Task: estimate the optB88-vdW result for HgIn4P4S [R3m].
Answer: unit-cell volume (hexagonal axes, Z = 3) 805.1 Å³ and volume per atom 26.84 Å³

Task: estimate the PET-OMat-S (machine-learned potential) result for cubic MoWO6 [Fm-3m, No. 225].
Answer: unit-cell volume 451.7 Å³, number of formula units Z 4 and volume per atom 14.12 Å³

Task: estimate the PBEsol result for tetragonal Ag2BaP2 [I4/mmm, No. 139].
Answer: unit-cell volume (Z = 2) 203.4 Å³

Q: What does PBEsol give for orthorhombic ordered PbMg0.5Zn0.5S2 [Pmm2, No. 25]?
A: The unit-cell volume is 170.2 Å³ and the number of atoms in the cell is 8.